Calculated properties

| formula | space group | case | method | surface energy [J m⁻²] |
|---|---|---|---|---|
| Cd5S2Se3 | I-4m2, no. 119 | (100) surface plane, t_film = 8.5 Å | r²SCAN+D3(BJ) | 0.51 |
| TbSb | Fm-3m, no. 225 | (111) surface plane, outermost layer half a layer of Sb, subsurface Tb | r²SCAN+rVV10 | 1.68 |
| V2NiCu | P4/mmm, no. 123 | (110) surface plane, t_film = 7.0 Å | r²SCAN+rVV10 | 2.87 |
| MgCd3S2Se2 | R3m | (11-20) surface, 8.4 Å film | r2SCAN meta-GGA | 0.42 |
| MgCd4Se5 | Cm, no. 8 | (010) surface plane, t_film = 8.6 Å | PET-OMat-S+D3(BJ) (machine-learned potential) | 0.48 |
| NiAl6TiO12 | P-1, no. 2 | (-111) surface plane | r2SCAN meta-GGA | 1.87 |
| AgCuAl2Se4 | I-4, no. 82 | (101) surface plane | r2SCAN meta-GGA | 0.41 |
| Y5Cu3 | P4/mmm | (100) surface, ending in half a plane of Y2Cu2 over Y3Cu | r2SCAN meta-GGA | 1.41 |
| TaS2 | P63/mmc | (0001) surface, ending in S over Ta | r²SCAN+rVV10 | 0.12 |
| alpha-ZrSi | Pnma, no. 62 | (110) surface plane, t_film = 6.6 Å | SevenNet-l3i5 (machine-learned potential) | 1.81 |
| Na3Ca2BiO6 | Fddd, no. 70 | (103) surface plane, outermost layer O, subsurface Na3Ca2BiO4 | r2SCAN meta-GGA | 0.76 |
| ZnGa2TiN4 | I-42m, no. 121 | (101) surface plane | r2SCAN meta-GGA | 2.15 |
| Ba3Ca4H12BrCl | P-6, no. 174 | (0001) surface plane | r2SCAN meta-GGA | 0.54 |
| AcHg2O | P4/nmm, no. 129 | (101) surface plane | r2SCAN meta-GGA | 0.60 |
| BaPd4Sn2 | I4/mcm | (110) surface | r2SCAN meta-GGA | 0.90 |
| monoclinic Ta6S | - | (001) surface plane | r2SCAN meta-GGA | 1.92 |